Within r2SCAN, amorphous CoGaZrB (atomic ratio Co:Ga:Zr:B = 75:12:7:6) (remark: a learned potential made the glass) is found to have a volumetric mass density of 8.40 g/cm³.
Within r2SCAN, monoclinic Ca₂(Cl₂)(SO₄)₂ in C2/m is found to have a shortest S–O distance of 1.46 angstrom, a minimum Cl–Cl interatomic distance of 1.98 angstrom and a shortest Ca–O distance of 2.26 angstrom.
Within r2SCAN+rVV10, triclinic C₁₆TeS₂(001) in P1 is found to have a surface formation energy of 0.13 J/m².
Within HSE06, F on O's site next to a vacancy of Al in alpha-Al2O3 in R-3c (remark: the host may rearrange around F_O–v_Al(+1)) is found to have a donor level (0/1+) above E_v of 1.08 eV and a donor level (0/1+) below E_c of 7.02 eV.
Within r2SCAN+rVV10, monoclinic Li(NH₃)B₃H₈ in Cc is found to have an absolute value of the nuclear quadrupole coupling constant of nitrogen of 3.65 MHz and a highest N NQR frequency of 2.79 MHz.
monoclinic SnReTe₄ in C2/m was studied in r2SCAN (remark: doubtful: it includes the strain energy of another functional's geometry), where its formation energy per atom equals 0.01 eV/atom.
Within r2SCAN, Ba4Al5 in P63/mmc is found to have a relative change in magnetic moment per unit volumetric strain, (dM/M)/(dV/V) of -0.90 and a bulk modulus under hydrostatic loading of 29.1 GPa.
Within r2SCAN, tetragonal Mn₁₂Zn₄CN₃ in P4/mmm is found to have a bulk modulus of 126 GPa.
Within r2SCAN, tetragonal La₂NiRuB₂N₂ in P4̄m2 is found to have an absorptive part of the interband relative permittivity at 3 eV of 9.8 and an absorptive part of the interband relative permittivity at 5 eV of 5.6.
Within r2SCAN, Sr2AmOsO6 in P21/c is found to have a DOS(E_F) (with SOC) of 0.18 per eV per atom.
Within r2SCAN, hexagonal In₂(HPO₃)₃ in P6₃/m is found to have an energy spacing of the two uppermost valence bands of 0.00 eV.
Within r2SCAN with HSE06 band edges, a Na vacancy (V(Na)) in triclinic NaCa₂Si₃O₈(OH) in P1̄ (remark: further charges may be stable) is found to have a number of unpaired electrons in the 0 charge state of 1 and a number of unpaired electrons in the -1 charge state of 0.00.
cubic Cs₂TlAsBr₆ in Fm3̄m was studied in r2SCAN+rVV10, where its energy above hull (E_hull) equals 34 meV atom⁻¹, its E_coh equals 2.82 eV/atom, its crystal density equals 4.64 g/cm³ and its energy of formation including the spin-orbit interaction equals -1.215 eV/atom.
Hg4SSeTe2 in P3m1 was studied in M08-HX, where its calculated VBM–CBM gap equals 1.84 eV.
Cs3MnCl7 in P4/mbm was studied in r2SCAN + SOC, where its magnetic anisotropy constant K equals -0.0057 MJ/m³, its MCA energy equals -0.012 meV per magnetic atom and its spin contribution to the magnetization equals 0.10 T.
Within r2SCAN, tetragonal tungsten bronze Ba₃ZrTa₄O₁₅ is found to have an absolute value of the nuclear quadrupole coupling constant of tantalum of 1107 MHz and a highest Ta NQR frequency of 229 MHz.